Calculated properties

According to r2SCAN+D3(BJ), a sheet of Mo2S10Ta2W (No. 8) (number of layers: 1) has a near-Fermi-level density of states (DOS, window half-width ≈ 0.2 eV) of 0.322 states/eV per atom.
At the DFT-PBEsol level, the (311) surface of fluorite-type PtAl2 (Fm-3m) (7.1 Å film) shows a near-Fermi-level density of states (DOS, window half-width ≈ 0.2 eV) of 0.535 states/eV per atom.